1. Sr3YCo2O8 in #38: DFT-r2SCAN density ρ 5.67 g/cc, atomisation energy per atom 5.47 eV per atom
2. LaVN3 in #1: DFT-r2SCAN density ρ 5.98 g/cc, energy relative to competing phases 52 meV per atom, atomisation energy per atom 5.85 eV per atom
3. V2(SO4)3 (vanadium(III) sulfate) in #148: DFT-r2SCAN density ρ 2.95 g/cc, energy relative to competing phases -37 meV per atom, atomisation energy per atom 4.88 eV per atom
4. PbLaO2Cl in #63: r²SCAN+rVV10 density ρ 6.98 g/cc, energy relative to competing phases 43 meV per atom, atomisation energy per atom 5.48 eV per atom
5. Nb2AsC MAX phase in P63/mmc: DFT-PBEsol density ρ 8.070 g/cc, average distance from each atom to its closest neighbor 2.323 angstrom, cell length a 3.298 angstrom, c-axis lattice parameter 11.92 angstrom, mean bond length between the As site and its 12 nearest neighbours 2.978 angstrom [experimental value: density 8.05 g/cm³, a = 3.31, c = 11.9 Å (MAX phase)]
6. AgC in #187: DFT-r2SCAN density ρ 5.21 g/cc, energy relative to competing phases 923 meV per atom, atomisation energy per atom 4.32 eV per atom
7. α-copper gallium oxide: r²SCAN+rVV10 density ρ 6.36 g/cc, energy relative to competing phases -13 meV per atom, atomisation energy per atom 4.77 eV per atom [experimental value: density 6.034 g/cm³ (X-ray)]
8. Na4BaO3 in #156: DFT-r2SCAN density ρ 3.40 g/cc, energy relative to competing phases 99 meV per atom, atomisation energy per atom 3.47 eV per atom
9. Li3SbO4 in C2/c: DFT-r2SCAN density ρ 4.50 g/cc, energy relative to competing phases 19 meV per atom, atomisation energy per atom 4.33 eV per atom
10. POBr9 in P-1: r²SCAN+D4 density ρ 3.54 g/cc
11. ReNF in #33, no spin: DFT-r2SCAN density ρ 10.83 g/cc, atomisation energy per atom 5.03 eV per atom, density of states at the Fermi level 0.30 per eV per atom
12. scheelite-type strontium molybdate: DFT-r2SCAN density ρ 4.69 g/cc, energy relative to competing phases -256 meV per atom, atomisation energy per atom 5.90 eV per atom [experimental value: density 4.662 g/cm³ (scheelite)]
13. AgFeV2O7 in #2: r²SCAN+U density ρ 4.42 g/cc, energy relative to competing phases -3 meV per atom
14. AlCrF5 in #15: r²SCAN+U density ρ 3.44 g/cc, energy relative to competing phases 12 meV per atom
15. Na2Ge2Si2O7 in #147: r²SCAN+rVV10 density ρ 3.56 g/cc, atomisation energy per atom 5.44 eV per atom
16. Zn2(BO3)(OH) in #4: r²SCAN+rVV10 density ρ 3.83 g/cc, energy relative to competing phases 29 meV per atom, atomisation energy per atom 4.78 eV per atom
17. Na2SrBi2O5 in #1: r²SCAN+rVV10 density ρ 6.69 g/cc, atomisation energy per atom 4.18 eV per atom
18. orthorhombic perovskite sodium magnesium fluoride: r²SCAN+rVV10 density ρ 3.16 g/cc, energy relative to competing phases -26 meV per atom, atomisation energy per atom 4.67 eV per atom [experimental value: density 3.06 g/cm³ (orthorhombic perovskite (neighborite))]
19. K2CaGeCl6 in #225: r²SCAN+rVV10 density ρ 2.30 g/cc, energy relative to competing phases 95 meV per atom, atomisation energy per atom 3.59 eV per atom
20. LiSrAuBiAs in #129: DFT-PBE density ρ 7.64 g/cc, energy relative to competing phases 33 meV per atom, atomisation energy per atom 3.03 eV per atom, density of states at the Fermi level 0.17 per eV per atom
21. BaLaCuSe3 in #63: DFT-r2SCAN density ρ 5.67 g/cc, energy relative to competing phases -48 meV per atom, atomisation energy per atom 4.78 eV per atom
22. BaCdAs in #12: DFT-r2SCAN density ρ 5.71 g/cc, atomisation energy per atom 2.94 eV per atom
23. Li3Ni4PtGa2 in #166: DFT-r2SCAN density ρ 8.55 g/cc, atomisation energy per atom 3.83 eV per atom, density of states at the Fermi level 0.33 per eV per atom
24. La3ThON3 in #221: DFT-r2SCAN density ρ 8.25 g/cc, atomisation energy per atom 6.38 eV per atom, density of states at the Fermi level 0.29 per eV per atom